{"formula": "CrVO3", "sg": "R3c", "case": "start: r²SCAN", "xc": "G0W0 from r²SCAN", "E_g (G0W0/r2SCAN) [eV]": 1.48, "minimum spin-conserving direct band gap (r2SCAN+G0W0) [eV]": 1.50, "spin splitting of the conduction band edge (r2SCAN+G0W0) [eV]": 0.00, "spin splitting ΔE_VBM (G₀W₀/r²SCAN) [eV]": 0.00}